DFT results

According to r2SCAN, TaAsO4 (Pnna) has a mean electron mass of 1.10 m_e.
At the r2SCAN+rVV10 level, orthorhombic RbBr·H$_2$O (Pmma, no. 51) shows a mean electron mass of 0.45 m_e.
According to r2SCAN+U, rhombohedral FrFe(SeO$_4$)$_2$ (R$\bar{3}$, no. 148) has a mean electron mass of 14.00 m_e.
At the OFR2 level, SrSn2Se3 (P-3m1) shows a mean electron mass of 0.19 m_e.
According to r2SCAN+U+rVV10, CsZnMnCl5 (C2/c) has a mean electron mass of 0.54 m_e.